Simulation summary

C10H20N2O2 (P-1, No. 2) was studied in r2SCAN+rVV10, where its formation energy per atom equals -0.30 eV atom⁻¹. InPd3Sc4 (R-3m, No. 166) was studied in r2SCAN, where its formation energy per atom equals -0.80 eV atom⁻¹. Within r2SCAN, Ga3La5Ba (Amm2, No. 38) is found to have a formation energy per atom of -0.45 eV atom⁻¹. ε-lutetium sesquisulfide was studied in r2SCAN, where its formation energy per atom equals -2.31 eV atom⁻¹. Within r2SCAN, CeCdAsN (P4/nmm) is found to have a formation energy per atom of -1.05 eV atom⁻¹. Within MACE-MPA-0 (machine-learned potential), RbKZnO2 (I4mm) is found to have a formation energy per atom of -1.39 eV atom⁻¹. Within r2SCAN+U, CrCu4Li3O8 (C2/m, No. 12) is found to have a formation energy per atom of -1.40 eV atom⁻¹. Within r2SCANh, sodium hyperoxide (Pnnm, No. 58) is found to have a formation energy per atom of -0.85 eV atom⁻¹. Experimentally, NaO2 (Fm-3m) has a formation enthalpy of -259 kJ/mol (298 K). PdZrSc2 (P4/mmm, No. 123) was studied in r2SCAN, where its formation energy per atom equals -0.43 eV atom⁻¹. Within r2SCAN, Al2Cu9Ge (P4/mmm, No. 123) is found to have a formation energy per atom of -0.12 eV atom⁻¹. Within PBEsol, CaCu5 (F-43m) is found to have a formation energy per atom of -0.03 eV atom⁻¹. AgAu (P2_1/m, No. 11) was studied in optPBE-vdW, where its formation energy per atom equals -0.06 eV atom⁻¹. When Ag0.5Au0.5 (alloy, Fm-3m) is measured, the formation enthalpy is -0.95 kcal/mol (solid solution).